DFT results

r2SCAN with the coupling to phonons predicts that Cd2Pt5Ti in P4/mmm has a Sommerfeld constant γ from r2SCAN of 5.46 mJ/(mol K²).
r2SCAN with the coupling to phonons predicts that AuHo in Cmcm has a Sommerfeld constant γ from r2SCAN of 4.03 mJ/(mol K²).
r2SCAN with the coupling to phonons predicts that Bi2Pb3Pd in P4/mmm has a Sommerfeld constant γ from r2SCAN of 15.82 mJ/(mol K²).